DFT results

Mg₁₄AgIn [P3m1] by DFT-r2SCAN → magnetic moment 0.00 μB/formula unit
weberite-type Ag₂NiCrF₇ by r2SCAN+U (remark: the magnetic order is undecided) → magnetic moment 1.00 μB/formula unit
BiIr₂SbSe₂ [P2₁] by DFT-r2SCAN → magnetic moment 0.00 μB/formula unit
dimolybdenum phosphide [Pnma] by DFT-r2SCAN → magnetic moment 0.00 μB/formula unit
yttrium monofluoride [P3̄m1] by DFT-PBE → magnetic moment 0.00 μB/formula unit
niobium gallium carbide MAX phase by DFT-r2SCAN → magnetic moment 0.00 μB/formula unit
PrSCl [P2₁/c] by DFT-PBE (remark: 4f moments left out) → magnetic moment 0.00 μB/formula unit
Si₂Te [Cmcm] by r2SCAN+U+rVV10 → magnetic moment 0.00 μB/formula unit